Simulation summary

Mn1 S4 Zn3 [P-4m2, #115] / r2SCAN / crystal density: 3.94 g/cc / energy above the convex hull of competing phases: 6 meV per atom / cohesion energy: 3.44 eV/atom
PoSe3 [Im-3m], +0.75% biaxial strain in the (001) plane / r2SCAN / crystal density: 7.074 g/cc / average nearest-neighbor distance: 2.943 Å / shortest bond length from Se to its first coordination sphere: 2.943 Å / maximum distance from Se to its first-shell neighbors: 2.982 Å / out-of-plane strain normal to (001): -0.589 %
Be2 S3 Zn1 [Cmc21, #36] / r2SCAN+rVV10 / crystal density: 3.13 g/cc / energy above the convex hull of competing phases: 12 meV per atom / cohesion energy: 4.25 eV/atom
Ir1 Mo1 Ni1 Si2 [P21/m, #11] / r2SCAN / crystal density: 10.02 g/cc / energy above the convex hull of competing phases: 58 meV per atom / cohesion energy: 5.89 eV/atom / DOS at E_F: 0.54 per eV per atom
Ca1 O4 Se1 [I41/a, #88] / r2SCAN+rVV10 / crystal density: 4.15 g/cc / energy above the convex hull of competing phases: -124 meV per atom / cohesion energy: 4.60 eV/atom; vs measured: density 3.93 g/cm³ (tetragonal)
Ag2 Hg1 Mg3 [P4/mmm, #123] / r2SCAN+rVV10 / crystal density: 7.31 g/cc / energy above the convex hull of competing phases: 1 meV per atom / cohesion energy: 2.30 eV/atom / DOS at E_F: 0.26 per eV per atom
C1 Mn6 N2 [Pnnm, #58] / r2SCAN+rVV10 / crystal density: 6.32 g/cc / energy above the convex hull of competing phases: 60 meV per atom / cohesion energy: 4.57 eV/atom / DOS at E_F: 0.55 per eV per atom
Ag4 Al4 Cu1 [I4/mmm, #139] / r2SCAN / crystal density: 7.076 g/cc / average nearest-neighbor distance: 2.799 Å / unit cell dimension a: 8.482 Å / c-axis lattice parameter: 3.934 Å / mean separation ⟨d⟩ between copper and its 12 closest neighbors: 2.805 Å / mean separation ⟨d⟩ between silver and its 12 closest neighbors: 2.810 Å
Co1 Ir1 O6 Sr1 [P312, #149] / r2SCAN+U / crystal density: 6.14 g/cc
Bi2 Sn1 Te5 [P-3m1, #164] / r2SCAN+rVV10 / crystal density: 7.17 g/cc / energy above the convex hull of competing phases: 16 meV per atom / cohesion energy: 2.86 eV/atom
LiTiFeGa [F-43m] / r2SCAN / crystal density: 5.49 g/cc / energy above the convex hull of competing phases: 155 meV per atom / cohesion energy: 3.63 eV/atom / DOS at E_F: 0.53 per eV per atom
Al3 B1 N3 Sb1 [P3m1, #156] / r2SCAN / crystal density: 4.081 g/cc / average nearest-neighbor distance: 1.896 Å / unit cell dimension a: 2.969 Å / c-axis lattice parameter: 13.62 Å / average distance from the N site to its 4 nearest neighbors: 1.838 Å
Laves phase U2Fe3Ge / r2SCAN / crystal density: 12.67 g/cc / energy above the convex hull of competing phases: 11 meV per atom / cohesion energy: 4.95 eV/atom / DOS at E_F: 1.07 per eV per atom
39ZrO2–61TeO2 glass (mol%) / r2SCAN+rVV10 (remark: a learned potential made the glass) / mass per unit volume: 5.246 g/cc / elastic modulus: 55.506 GPa / mean number of nearest neighbours around a cation: 4.855 / mean bond length ⟨d⟩: 2.040 Å / energy of formation: -2.082 eV/atom
Cu3AgPO2 [P1] / r2SCAN+rVV10 / crystal density: 6.60 g/cc / energy above the convex hull of competing phases: 90 meV per atom / cohesion energy: 4.33 eV/atom / DOS at E_F: 0.16 per eV per atom
Cr1 Li1 O7 P2 [C2, #5] / r2SCAN+U / crystal density: 3.41 g/cc / energy above the convex hull of competing phases: -19 meV per atom; vs measured: Cr1 Li1 O7 P2 (P21): density 3.09 g/cm³ (calculated from X-ray cell, X-ray diffraction)
Ag1 Cu5 P1 [P4/mmm, #123] / r2SCAN / crystal density: 8.193 g/cc / average nearest-neighbor distance: 2.416 Å / unit cell dimension a: 3.878 Å / c-axis lattice parameter: 6.154 Å / average distance from the Cu site to its first coordination shell: 2.535 Å
Ba1 In1 Pd2 Sn1 [P4/nmm, #129] / r2SCAN / crystal density: 7.86 g/cc
Ge2 Pt5 [C2/c, #15] / PBEsol / crystal density: 16.77 g/cc / energy above the convex hull of competing phases: 22 meV per atom / DOS at E_F: 0.57 per eV per atom
Al2 Mg4 Ni1 Pd1 [P-6m2, #187], 3 + 3 superlattice / r2SCAN / crystal density: 3.789 g/cc / average nearest-neighbor distance: 2.659 Å / unit cell dimension a: 4.336 Å / c-axis lattice parameter: 25.54 Å / mean separation ⟨d⟩ between palladium and its 11 closest neighbors: 2.786 Å / mean separation ⟨d⟩ between nickel and its 11 closest neighbors: 2.753 Å
Ag1 O6 Ta2 [C2/m, #12] / r2SCAN / crystal density: 8.04 g/cc
Ge4 Hf1 V6 Zr1 [Amm2, #38] / r2SCAN / crystal density: 7.800 g/cc / average nearest-neighbor distance: 2.590 Å / unit cell dimension a: 5.120 Å / b lattice parameter: 5.120 Å / c-axis lattice parameter: 14.06 Å / average distance from the V site to its first coordination shell: 2.592 Å
LiNi4H5 [I4/m] / r2SCAN / crystal density: 6.52 g/cc / energy above the convex hull of competing phases: 40 meV per atom / cohesion energy: 3.30 eV/atom / DOS at E_F: 0.34 per eV per atom
C3 Hf2 Ti2 [C2/m, #12] / r2SCAN / crystal density: 8.88 g/cc / energy above the convex hull of competing phases: 10 meV per atom / DOS at E_F: 0.34 per eV per atom